Computed values

Task: estimate the DFT (PBE) result for cubic Ni1 W2 (Fm-3m).
Answer: volume of the unit cell (Z = 4) 192.7 Å³

Q: What does vdW-DF give for rhombohedral Cd1 Mg1 S1 Se1 (R3m)?
A: The volume of the unit cell (hexagonal axes) is 333.8 Å³, the number of formula units Z is 3 and the volume per atom is 27.82 Å³.

Task: estimate the r2SCAN meta-GGA result for tetragonal Ag1 Ti1 V4 (P4/nmm).
Answer: volume of the unit cell 175.9 Å³ and number of atoms in the cell 12

Task: estimate the r2SCAN+rVV10 result for C6H4I2N2O2 (P21/c).
Answer: volume of the unit cell (Z = 4) 908.2 Å³

Task: estimate the r2SCAN meta-GGA result for cubic Co1 Si1 Ti1 (F-43m).
Answer: volume of the unit cell 170.0 Å³, number of formula units Z 4 and volume per atom 14.17 Å³

Q: What does r2SCAN meta-GGA give for BaSrIn4 (Imm2)?
A: The volume of the unit cell is 375.8 Å³, the number of formula units Z is 2 and the volume per atom is 31.32 Å³.

Task: estimate the r2SCAN+rVV10 result for hexagonal I3 Sc1 (P63/mmc).
Answer: volume of the unit cell (8 atoms) 357.8 Å³

Task: estimate the r2SCAN meta-GGA result for monoclinic Ag2 S3 Si1 (P21/c).
Answer: volume of the unit cell (Z = 4) 515.5 Å³ and volume per atom 21.48 Å³

Task: estimate the r2SCAN meta-GGA result for tetragonal Cr2 Ga1 Mo1 (P42/mmc).
Answer: volume of the unit cell (8 atoms) 112.0 Å³

Task: estimate the MACE-MPA-0 (machine-learned potential) result for tetragonal B2 Mn1 W2 (P4/mbm).
Answer: volume of the unit cell (10 atoms) 104.6 Å³

Task: estimate the vdW-DF result for InPO4 (I41/amd).
Answer: volume of the unit cell (Z = 4) 285.4 Å³

Task: estimate the r2SCAN0 result for cubic Co2 Ge1 Mn1 (Fm-3m).
Answer: volume of the unit cell (16 atoms) 206.7 Å³ and volume per atom 12.92 Å³